Calculations on Ir2 Y3 (space group R-3c, no. 167) with r2SCAN meta-GGA yield an EFG Vzz (Y) of 7.76 ×10²¹ V/m² and an asymmetry parameter of the electric field gradient at Y of 0.62. With r2SCAN meta-GGA, we obtain for Ag5 Mg1 Sn1 (space group C2/c, no. 15) an EFG Vzz (Mg) of 1.81 ×10²¹ V/m², an asymmetry parameter of the electric field gradient at Mg of 0.06, a magnitude of the Mg quadrupole coupling constant of 8.71 MHz, a highest nuclear quadrupole resonance frequency of magnesium of 2.61 MHz, an EFG Vzz (Sn) of 10.6 ×10²¹ V/m² and an asymmetry parameter of the electric field gradient at Sn of 0.84.